Computed values

Crystal & Space group & Functional & Result \\
\hline
orthorhombic LaFe$_{10}$Si$_2$ & Immm, no. 71 & r2SCAN & La 5d PDOS at E$_F$ (states/eV/La atom) 0.38; La 4f PDOS at E$_F$ (states/eV/La atom) 0.088; Fe 3d PDOS at E$_F$ (states/eV/Fe atom) 0.56; Si 3p PDOS at E$_F$ (states/eV/Si atom) 0.25 \\
tetragonal La$_2$Rh$_4$Bi$_3$Sb & P-4m2, no. 115 & r2SCAN & La 5d PDOS at E$_F$ (states/eV/La atom) 0.66; La 4f PDOS at E$_F$ (states/eV/La atom) 0.11; Rh 4d PDOS at E$_F$ (states/eV/Rh atom) 0.58; Bi 6s PDOS at E$_F$ (states/eV/Bi atom) 0.039; Bi 6p PDOS at E$_F$ (states/eV/Bi atom) 0.34; Sb 5s PDOS at E$_F$ (states/eV/Sb atom) 0.053 \\